## rhombohedral Rb2NpNb3O12 (space group #166)
r2SCAN shifted to the HSE06 gap + spin-orbit coupling results
long-wavelength limit of the optical refractive index n_∞: 2.11
ε_inf: 4.43
n at 589 nm: 2.21
long-wavelength Δn: 0.047
double refraction for 589 nm light: 0.037
photon energy at which the direct absorption coefficient reaches 1 μm⁻¹: 2.68 eV